First-principles data

formula; space group; case; method; result
rhombohedral VCu3Te3Se(10-11) surface; R3m; top layer half a layer of Cu, then 2 Te, from the bulk band edges; r2SCAN; VBM depth below vacuum 4.2 eV
tetragonal AlGaAs2(001) [zincblende (100)] on an orthorhombic InGaN2(100) [wurtzite (11-20)] substrate; -; -; r2SCAN+rVV10; minimum interfacial distance 1.90 Å